{"formula": "Sn2InAg9", "sg": "P-6m2, no. 187", "xc": "AM05", "cell volume V (12 atoms) [Å³]": 223.2}
{"formula": "NbTa2B4", "sg": "Immm, no. 71", "xc": "mBEEF", "conventional cell volume (Z = 2) [Å³]": 142.1, "volume per atom [Å³]": 10.15}